Calculated properties

Task: estimate the r2SCAN result for BaH2SiP4O14 (space group P-1).
Answer: phonon entropy Sph(50 K) 26 J/(mol K), phonon entropy Sph(100 K) 81 J/(mol K), phonon entropy Sph(200 K) 202 J/(mol K), phonon entropy Sph(298 K) 312 J/(mol K), phonon entropy Sph(600 K) 579 J/(mol K) and phonon entropy Sph(1000 K) 821 J/(mol K)

Q: What does r2SCAN give for KH₄C₂PO₆ (space group P2₁, #4)?
A: The phonon entropy Sph(50 K) is 24 J/(mol K), the phonon entropy Sph(100 K) is 69 J/(mol K), the phonon entropy Sph(200 K) is 144 J/(mol K), the phonon entropy Sph(298 K) is 204 J/(mol K), the phonon entropy Sph(600 K) is 350 J/(mol K) and the phonon entropy Sph(1000 K) is 489 J/(mol K).

Task: estimate the r2SCAN result for PdAlCr4S8 (space group I-4m2).
Answer: phonon entropy Sph(50 K) 21 J/(mol K), phonon entropy Sph(100 K) 83 J/(mol K), phonon entropy Sph(200 K) 224 J/(mol K), phonon entropy Sph(298 K) 337 J/(mol K), phonon entropy Sph(600 K) 564 J/(mol K) and phonon entropy Sph(1000 K) 739 J/(mol K)

Q: What does r2SCAN give for pentavanadium octasulfide (V₅S₈) (space group C2/m, #12)?
A: The phonon entropy Sph(50 K) is 13 J/(mol K), the phonon entropy Sph(100 K) is 68 J/(mol K), the phonon entropy Sph(200 K) is 200 J/(mol K), the phonon entropy Sph(298 K) is 307 J/(mol K), the phonon entropy Sph(600 K) is 517 J/(mol K) and the phonon entropy Sph(1000 K) is 680 J/(mol K).

Task: estimate the r2SCAN result for Sc₃IrO₆ (space group R3̄, #148).
Answer: phonon entropy Sph(50 K) 7 J/(mol K), phonon entropy Sph(100 K) 33 J/(mol K), phonon entropy Sph(200 K) 104 J/(mol K), phonon entropy Sph(298 K) 171 J/(mol K), phonon entropy Sph(600 K) 320 J/(mol K) and phonon entropy Sph(1000 K) 441 J/(mol K)

Task: estimate the r2SCAN+U result for Zn₂CoWO₆ (space group R3, #146).
Answer: phonon entropy Sph(50 K) 18 J/(mol K), phonon entropy Sph(100 K) 59 J/(mol K), phonon entropy Sph(200 K) 144 J/(mol K), phonon entropy Sph(298 K) 214 J/(mol K), phonon entropy Sph(600 K) 366 J/(mol K) and phonon entropy Sph(1000 K) 487 J/(mol K)

Task: estimate the r2SCAN result for Ca₂MgSbO₆ (space group P2₁/c, #14).
Answer: phonon entropy Sph(50 K) 10 J/(mol K), phonon entropy Sph(100 K) 48 J/(mol K), phonon entropy Sph(200 K) 135 J/(mol K), phonon entropy Sph(298 K) 209 J/(mol K), phonon entropy Sph(600 K) 363 J/(mol K) and phonon entropy Sph(1000 K) 486 J/(mol K)

Task: estimate the r2SCAN result for Lu₂GeO₅ (space group P2₁/c, #14).
Answer: phonon entropy Sph(50 K) 12.8 J/(mol K), phonon entropy Sph(100 K) 45.6 J/(mol K), phonon entropy Sph(200 K) 112.0 J/(mol K), phonon entropy Sph(298 K) 167.2 J/(mol K), phonon entropy Sph(600 K) 287.2 J/(mol K) and phonon entropy Sph(1000 K) 384.0 J/(mol K)

Q: What does r2SCAN give for Li4SrBi2 (space group R-3m)?
A: The phonon entropy Sph(50 K) is 38.5 J/(mol K), the phonon entropy Sph(100 K) is 93.1 J/(mol K), the phonon entropy Sph(200 K) is 179.2 J/(mol K), the phonon entropy Sph(298 K) is 240.1 J/(mol K), the phonon entropy Sph(600 K) is 356.3 J/(mol K) and the phonon entropy Sph(1000 K) is 443.8 J/(mol K).

Q: What does r2SCAN give for hexagonal palladium silicide (Pd2Si)?
A: The phonon entropy Sph(50 K) is 12.3 J/(mol K), the phonon entropy Sph(100 K) is 35.1 J/(mol K), the phonon entropy Sph(200 K) is 73.2 J/(mol K), the phonon entropy Sph(298 K) is 99.6 J/(mol K), the phonon entropy Sph(600 K) is 149.7 J/(mol K) and the phonon entropy Sph(1000 K) is 187.5 J/(mol K).

Task: estimate the r2SCAN+rVV10 result for C₁₂H₁₄N₄S₂ (space group P1̄, #2).
Answer: phonon entropy Sph(50 K) 45 J/(mol K), phonon entropy Sph(100 K) 115 J/(mol K), phonon entropy Sph(200 K) 227 J/(mol K), phonon entropy Sph(298 K) 323 J/(mol K), phonon entropy Sph(600 K) 592 J/(mol K) and phonon entropy Sph(1000 K) 874 J/(mol K)

Task: estimate the r2SCAN result for CaGeO3 wollastonite (space group P-1).
Answer: phonon entropy Sph(50 K) 6.5 J/(mol K), phonon entropy Sph(100 K) 25.0 J/(mol K), phonon entropy Sph(200 K) 66.0 J/(mol K), phonon entropy Sph(298 K) 100.0 J/(mol K), phonon entropy Sph(600 K) 173.5 J/(mol K) and phonon entropy Sph(1000 K) 234.0 J/(mol K)
In experiments on CaGeO3 (P-1), the standard entropy is 87.4 J/(mol K) (triclinic, 298 K).

Q: What does r2SCAN give for garnet-type Sr₃In₂Ge₃O₁₂?
A: The phonon entropy Sph(50 K) is 24 J/(mol K), the phonon entropy Sph(100 K) is 96 J/(mol K), the phonon entropy Sph(200 K) is 260 J/(mol K), the phonon entropy Sph(298 K) is 400 J/(mol K), the phonon entropy Sph(600 K) is 700 J/(mol K) and the phonon entropy Sph(1000 K) is 942 J/(mol K).

Q: What does r2SCAN give for BaHf(BO₃)₂ (space group R3̄c, #167)?
A: The phonon entropy Sph(50 K) is 21 J/(mol K), the phonon entropy Sph(100 K) is 61 J/(mol K), the phonon entropy Sph(200 K) is 135 J/(mol K), the phonon entropy Sph(298 K) is 193 J/(mol K), the phonon entropy Sph(600 K) is 326 J/(mol K) and the phonon entropy Sph(1000 K) is 441 J/(mol K).

Task: estimate the r2SCAN result for Sr₂Cu(AsO₄)₂ (space group C2/m, #12).
Answer: phonon entropy Sph(50 K) 29 J/(mol K), phonon entropy Sph(100 K) 91 J/(mol K), phonon entropy Sph(200 K) 205 J/(mol K), phonon entropy Sph(298 K) 295 J/(mol K), phonon entropy Sph(600 K) 488 J/(mol K) and phonon entropy Sph(1000 K) 644 J/(mol K)

Q: What does r2SCAN give for BaBi₂O₆ (space group Fddd, #70)?
A: The phonon entropy Sph(50 K) is 30.6 J/(mol K), the phonon entropy Sph(100 K) is 77.4 J/(mol K), the phonon entropy Sph(200 K) is 160.2 J/(mol K), the phonon entropy Sph(298 K) is 226.8 J/(mol K), the phonon entropy Sph(600 K) is 366.3 J/(mol K) and the phonon entropy Sph(1000 K) is 476.1 J/(mol K).

Task: estimate the r2SCAN result for La₂IrIn₈ (space group P4/mmm, #123).
Answer: phonon entropy Sph(50 K) 85 J/(mol K), phonon entropy Sph(100 K) 217 J/(mol K), phonon entropy Sph(200 K) 388 J/(mol K), phonon entropy Sph(298 K) 494 J/(mol K), phonon entropy Sph(600 K) 684 J/(mol K) and phonon entropy Sph(1000 K) 824 J/(mol K)

Q: What does r2SCAN give for Hf2(CN2)N2 (space group P-3m1)?
A: The phonon entropy Sph(50 K) is 9.8 J/(mol K), the phonon entropy Sph(100 K) is 35.7 J/(mol K), the phonon entropy Sph(200 K) is 88.2 J/(mol K), the phonon entropy Sph(298 K) is 130.9 J/(mol K), the phonon entropy Sph(600 K) is 226.1 J/(mol K) and the phonon entropy Sph(1000 K) is 305.9 J/(mol K).

Task: estimate the r2SCAN result for wurtzite beryllium selenide (BeSe).
Answer: phonon entropy Sph(50 K) 2.8 J/(mol K), phonon entropy Sph(100 K) 11.4 J/(mol K), phonon entropy Sph(200 K) 28.6 J/(mol K), phonon entropy Sph(298 K) 42.8 J/(mol K), phonon entropy Sph(600 K) 73.4 J/(mol K) and phonon entropy Sph(1000 K) 98.0 J/(mol K)

Task: estimate the r2SCAN+rVV10 result for Au₂SbF₈ (space group C2/m, #12).
Answer: phonon entropy Sph(50 K) 53 J/(mol K), phonon entropy Sph(100 K) 125 J/(mol K), phonon entropy Sph(200 K) 242 J/(mol K), phonon entropy Sph(298 K) 328 J/(mol K), phonon entropy Sph(600 K) 502 J/(mol K) and phonon entropy Sph(1000 K) 637 J/(mol K)

Q: What does r2SCAN give for Tb₃NS₃ (space group Pnma, #62)?
A: The phonon entropy Sph(50 K) is 23.1 J/(mol K), the phonon entropy Sph(100 K) is 70.0 J/(mol K), the phonon entropy Sph(200 K) is 152.6 J/(mol K), the phonon entropy Sph(298 K) is 211.4 J/(mol K), the phonon entropy Sph(600 K) is 326.2 J/(mol K) and the phonon entropy Sph(1000 K) is 413.7 J/(mol K).

Task: estimate the r2SCAN+U result for NiSnF6 (space group R-3).
Answer: phonon entropy Sph(50 K) 13.6 J/(mol K), phonon entropy Sph(100 K) 50.4 J/(mol K), phonon entropy Sph(200 K) 126.4 J/(mol K), phonon entropy Sph(298 K) 187.2 J/(mol K), phonon entropy Sph(600 K) 312.0 J/(mol K) and phonon entropy Sph(1000 K) 410.4 J/(mol K)

Task: estimate the r2SCAN+U result for SrNiCoF₆ (space group P3̄1c, #163).
Answer: phonon entropy Sph(50 K) 19.8 J/(mol K), phonon entropy Sph(100 K) 66.6 J/(mol K), phonon entropy Sph(200 K) 159.3 J/(mol K), phonon entropy Sph(298 K) 232.2 J/(mol K), phonon entropy Sph(600 K) 378.0 J/(mol K) and phonon entropy Sph(1000 K) 489.6 J/(mol K)

Task: estimate the r2SCAN+U result for LuNiO3 (space group P21/c).
Answer: phonon entropy Sph(50 K) 6.0 J/(mol K), phonon entropy Sph(100 K) 23.0 J/(mol K), phonon entropy Sph(200 K) 61.5 J/(mol K), phonon entropy Sph(298 K) 96.5 J/(mol K), phonon entropy Sph(600 K) 172.0 J/(mol K) and phonon entropy Sph(1000 K) 233.0 J/(mol K)